First-principles data

r2SCAN meta-GGA run on cubic Laves phase Au2Pb finished: unit cell volume = 521.8 Å³, number of formula units Z = 8
LAK run on TiSiO4 (titanium orthosilicate) in C222_1 finished: unit cell volume (24 atoms) = 496.2 Å³, volume per atom = 20.67 Å³
SevenNet-0+D3(BJ) (machine-learned potential) run on Cd5OTe4 in I-4m2 (remark: doubtful: it relaxed to a cell whose proportions differ from the given one's by over 8%) finished: unit cell volume = 601.9 Å³, number of formula units Z = 2
PET-MAD-S 1.6 (machine-learned potential) run on In7P2AsSb4 in R3m finished: unit cell volume (hexagonal axes) = 1310 Å³, number of atoms in the cell = 42
HSE06 hybrid DFT run on NaAuS2 in Pmmm finished: unit cell volume (4 atoms) = 93.12 Å³, volume per atom = 23.28 Å³
r2SCAN meta-GGA run on PbScO2F in P4mm finished: unit cell volume = 73.00 Å³, number of formula units Z = 1, volume per atom = 14.60 Å³
r2SCAN+rVV10 run on InBi (indium bismuthide) in Pnma finished: unit cell volume (8 atoms) = 255.4 Å³
r2SCAN meta-GGA run on LaPt2Si2 in P4/nmm finished: unit cell volume = 183.0 Å³, number of atoms in the cell = 10
r2SCAN+rVV10 run on RbCl2F in P4/mmm finished: unit cell volume (4 atoms) = 104.4 Å³
HSE06 hybrid DFT run on BaPtHI in R3m finished: unit cell volume (hexagonal axes) = 397.2 Å³, number of atoms in the cell = 12, volume per atom = 33.10 Å³
r2SCAN meta-GGA run on ScZr2MgN in P4/mmm finished: unit cell volume (5 atoms) = 91.61 Å³
HSE06 hybrid DFT run on RbK2AgO2 in Pnnm finished: unit cell volume = 286.9 Å³, number of formula units Z = 2
r2SCAN meta-GGA run on cesium silver bismuth chloride double perovskite finished: unit cell volume (40 atoms) = 1261 Å³
PET-OMAD-S (machine-learned potential) run on Mg3HgSSe3 in Pm finished: unit cell volume = 206.7 Å³, number of atoms in the cell = 8, volume per atom = 25.84 Å³
r2SCAN meta-GGA run on Mn3Al2O8 in P-1 finished: unit cell volume = 123.8 Å³, number of atoms in the cell = 13, volume per atom = 9.520 Å³
HSEsol run on Pb3SnSeTe3 in P4/mmm finished: unit cell volume = 252.3 Å³, number of atoms in the cell = 8
DFT-LDA run on Sn3GeS8 in C2 (remark: doubtful: it relaxed to a cell whose proportions differ from the given one's by over 8%) finished: unit cell volume (24 atoms) = 583.2 Å³, volume per atom = 24.30 Å³
r2SCAN meta-GGA run on BeIn2S4 in Fd-3m finished: unit cell volume = 1112 Å³, number of atoms in the cell = 56
r2SCAN meta-GGA run on Li5Cu5Zn6Ga4 in I-4 finished: unit cell volume (40 atoms) = 528.4 Å³
SevenNet-l3i5 (machine-learned potential) run on RbLaTi2O6 in P4/mmm finished: unit cell volume = 124.6 Å³, number of atoms in the cell = 10
r2SCAN meta-GGA run on CrV2O4 in P1 finished: unit cell volume = 214.8 Å³, number of formula units Z = 3, volume per atom = 10.23 Å³
r2SCAN meta-GGA run on NbSi4C5 in Imm2 finished: unit cell volume (20 atoms) = 220.9 Å³
r2SCAN meta-GGA run on Pt2CuGa in Cmmm finished: unit cell volume (8 atoms) = 111.8 Å³
MACE-MPA-0 (machine-learned potential) run on Nb8CuNi3 in C2/m finished: unit cell volume (24 atoms) = 380.4 Å³
DFT-LDA run on TiZnGa in P6_3/mmc finished: unit cell volume = 86.13 Å³, number of atoms in the cell = 6
PET-OMat-S (machine-learned potential) run on TiV2 in Cmmm finished: unit cell volume = 176.7 Å³, number of formula units Z = 4, volume per atom = 14.73 Å³
HSE06 hybrid DFT run on orthorhombic CaNbO3 finished: unit cell volume = 244.4 Å³, number of atoms in the cell = 20, volume per atom = 12.22 Å³
r2SCAN+rVV10 run on CoGaTaS5 in R3m finished: unit cell volume (hexagonal axes, Z = 3) = 438.5 Å³
WC run on Li3AgCl4 in R3m finished: unit cell volume (hexagonal axes) = 519.7 Å³, number of atoms in the cell = 24
DFT-LDA run on LaAu2B2C in I4/mmm finished: unit cell volume (Z = 2) = 167.4 Å³
r2SCAN+rVV10 run on La2AlTe in Cmcm finished: unit cell volume = 513.1 Å³, number of formula units Z = 4, volume per atom = 32.07 Å³
HSE06 hybrid DFT run on Pb2SeTe in R-3m finished: unit cell volume (hexagonal axes) = 382.1 Å³, number of formula units Z = 3, volume per atom = 31.84 Å³